Within r2SCAN meta-GGA, the 99Ru Mössbauer spectrum of CsRuOsO<sub>6</sub> (space group Imma) is found to have an isomer shift against Ru metal (Ru) of -0.05 mm/s, a quadrupole coupling (Ru) of -0.32 mm/s, a field gradient Vzz (Ru) of -4.17 ×10²¹ V/m² and a field gradient's asymmetry (Ru) of 0.34. Within r2SCAN meta-GGA, the 99Ru Mössbauer spectrum of BaRu<sub>3</sub>O<sub>12</sub> (space group R3c) is found to have an isomer shift against Ru metal (Ru) of 0.86 mm/s, a quadrupole coupling (Ru) of -0.79 mm/s, a field gradient Vzz (Ru) of -10.3 ×10²¹ V/m² and a field gradient's asymmetry (Ru) of 0.47.